Simulation summary

ordered Hg0.5Cd0.5Te (space group P3m1) by r2SCAN+rVV10 -> specific heat capacity at room temperature 0.172 J/g·K
ordered AlSb0.5As0.5 (space group I-42d) by r2SCAN+rVV10 -> specific heat capacity at room temperature 0.358 J/g·K
LaLuO3 (space group Pnma) by r²SCAN -> specific heat capacity at room temperature 0.294 J/g·K
BaSi2O5 (space group Pnma) by r²SCAN -> specific heat capacity at room temperature 0.491 J/g·K
Ru2TiSi (space group Fm-3m) by r²SCAN -> specific heat capacity at room temperature 0.321 J/g·K
Ni5Sr6O15 (space group R32) by r2SCAN+U -> specific heat capacity at room temperature 0.488 J/g·K
chalcopyrite-ordered In0.5Ga0.5As by r2SCAN+rVV10 -> specific heat capacity at room temperature 0.282 J/g·K
Bi2Ge3O9 (space group P63/m) by r²SCAN -> specific heat capacity at room temperature 0.338 J/g·K